Simulation summary

We ran r2SCAN with spin–orbit coupling on hematophanite (Pb4Fe3O8Cl) and found that its magnetic anisotropy constant is -1.06 MJ/m³ and its magnetic anisotropy energy is -0.52 meV per magnetic atom.
We ran r2SCAN+rVV10 on monoclinic Ac1 Cs3 Pu2 S6 [C2/m] and found that its energy above hull is 10 meV/atom, its cohesive energy is 4.70 eV/atom and its density is 5.71 g/cm³.
When electrons in CaYCuSeS2 [Cmcm] is calculated with HSE06 with spin–orbit coupling, the Seebeck coefficient at 600 K (doping 1e+18 per cm³) is -559 μV/K, the Seebeck coefficient at 600 K (doping 1e+19 per cm³) is -362 μV/K, the Seebeck coefficient at 600 K (doping 1e+20 per cm³) is -175 μV/K and the Seebeck coefficient at 600 K (doping 1e+21 per cm³) is -51 μV/K.
When monazite-type TbPO4 is calculated with r2SCAN shifted to the HSE06 gap, the refractive index at 589 nm (along b) is 1.77, the refractive index at 589 nm (perpendicular to the ab plane) is 1.78 and the refractive index at 589 nm (along a) is 1.82. When TbPO4 (I41/amd) is measured, the refractive index is 1.677 (at 589 nm, in the basal plane).
When the Al–Al complex (AlSi–AlSi) in alpha-quartz SiO2 [P3221] is calculated with PBE0, the transition level above valence band (-1/-2) is 3.78 eV.
We ran DFT (r2SCAN) on Mg4HfNb3N8 [R-3m] and found that its field gradient Vzz (Hf) is -2.86 ×10²¹ V/m², its field gradient's asymmetry (Hf) is 0.00, its quadrupole coupling size (Hf) is 233 MHz, its highest NQR line (Hf) is 50.0 MHz, its field gradient Vzz (Nb) is -2.87 ×10²¹ V/m² and its field gradient's asymmetry (Nb) is 0.57.
When monoclinic ordered BaTe0.25Se0.25S0.5 [P2/m] is calculated with r2SCAN+rVV10, the shear modulus is 23.3 GPa, the Young's modulus is 58.7 GPa, the Poisson ratio is 0.26, the density is 4.73 g/cm³, the hydrostatic bulk modulus is 40.7 GPa and the universal anisotropy index is 1.1.
When CuZn3 [Cmcm] is calculated with DFT (r2SCAN), the mean Bader basin volume (Cu) is 13.1 Å³ and the mean Bader basin volume (Zn) is 13.2 Å³.
When monoclinic As1 Ga3 S3 [Cm] is calculated with DFT (r2SCAN), the bulk modulus is 45 GPa.
We ran r2SCAN+U on triclinic Ba3 Cr7 La7 O30 Ti3 [P1] and found that its shear modulus is 99.7 GPa, its Young's modulus is 254 GPa, its Poisson ratio is 0.27, its density is 6.53 g/cm³, its hydrostatic bulk modulus is 186 GPa and its universal anisotropy index is 0.09.
When Sr2Zn2TiN4 [P21/c] is calculated with DFT (r2SCAN), the energy of formation is -0.84 eV per atom.
When Ba9In3N2 [P-3m1] is calculated with DFT (r2SCAN), the energy of formation is -0.54 eV per atom.
We ran r2SCAN+rVV10 on monoclinic Al2 Te5 [C2/m] and found that its net moment is 0.00 μB per atom.
We ran r2SCAN+U on orthorhombic F5 Fe4 O3 [Cmcm] (600 K) and found that its lattice thermal conductivity within one 100 nm grain (a) is 2.7 W/(m K), its lattice thermal conductivity within one 100 nm grain (b) is 3.7 W/(m K) and its lattice thermal conductivity within one 100 nm grain (c) is 3.5 W/(m K).
We ran r2SCAN+U on triclinic C6 Ca3 Fe2 Mg1 O18 [P-1] (300 K) and found that its lattice thermal conductivity is 3.8 W/(m K), its isotopically pure lattice thermal conductivity is 3.9 W/(m K), its lattice thermal conductivity in 100 nm grains is 3.2 W/(m K), its lattice thermal diffusivity is 1.6 mm²/s, its isochoric heat capacity is 2.40 MJ/(m³ K) and its heat capacity weighted anharmonic linewidth percent of frequency is 2.3.
We ran r2SCAN+U on monoclinic Mn1 O6 Se2 [P21/c] and found that its rms displacement at 298 K (Mn, a) is 0.066 Å, its rms displacement at 298 K (Mn, b) is 0.081 Å, its rms displacement at 298 K (Mn, c) is 0.073 Å, its rms displacement at 298 K (Se, a) is 0.078 Å, its rms displacement at 298 K (Se, b) is 0.090 Å and its rms displacement at 298 K (Se, c) is 0.083 Å.